DFT results

* W5Ti3 (P-4m2): r²SCAN+SOC unit cell volume (Z = 1) 129.2 Å³
* monoclinic BaCoF$_5$ (C2/m, no. 12): r²SCAN+U unit cell volume (14 atoms) 192.5 Å³
* ZrSiS4 (I41/amd): HSE volume of the unit cell 505.0 Å³, number of formula units Z 4
* orthorhombic Mg$_2$ScTi$_3$C$_2$Sn$_2$ (Fmmm, no. 69): r²SCAN cell volume V (Z = 4) 648.5 Å³, volume per atom 16.21 Å³
* hexagonal SbVS$_4$ (P$\bar{6}$m2, no. 187): LDA (remark: doubtful) cell volume V (6 atoms) 109.4 Å³, volume per atom 18.23 Å³
* orthorhombic BaFe$_3$Pb$_6$ (Cmcm, no. 63): GGA-PBE conventional cell volume 1066 Å³, number of atoms in the cell 40
* Cs4Cr3Br2Cl10 (Cm): r²SCAN unit cell volume (Z = 2) 1102 Å³, volume per atom 28.99 Å³
* trigonal Ta$_2$Ru$_3$C$_2$N$_3$ (P3m1, no. 156): r²SCAN conventional cell volume (Z = 1) 108.5 Å³, volume per atom 10.85 Å³
* monoclinic MgZnSe$_2$ (Cm, no. 8): PET-OMat-S+D3(BJ) (machine-learned potential) cell volume V 388.1 Å³, number of atoms in the cell 16
* tetragonal Mg$_9$ZnIn$_2$ (P4/mmm, no. 123): r²SCAN cell volume V 256.6 Å³, number of atoms in the cell 12
* rhombohedral InSbSe$_2$Te (R3m, no. 160): PBE+D3(BJ) unit-cell volume (hexagonal axes) 411.1 Å³, number of atoms in the cell 15
* triclinic ScGa$_3$Al$_8$P$_{12}$ (P1, no. 1): B3LYP cell volume V (24 atoms) 516.2 Å³, volume per atom 21.51 Å³
* orthorhombic Ir$_3$Cu (Pmmm, no. 47): r²SCAN volume of the conventional unit cell 54.53 Å³, number of formula units Z 1
* tetragonal RbKO (P4/nmm, no. 129): r²SCAN unit-cell volume 276.4 Å³, number of atoms in the cell 12
* trigonal HgSnS (P3m1, no. 156): LDA unit cell volume 69.85 Å³, number of atoms in the cell 3
* wurtzite MgTe: r²SCAN unit cell volume 135.3 Å³, number of formula units Z 2